When Mn4Pd4Ge (space group I4/mmm) is calculated with GGA-PBEsol (remark: not the ground state), the speed of sound (shear waves, polycrystal) is 2.269 km/s and the θ_D from the mean sound velocity is 314.5 K. When Li3ClI2 (space group #44) ((001)-plane biaxial strain: +1.5%, cell clamped out of plane) is calculated with AM05, the computed minimum direct band gap is 4.268 eV.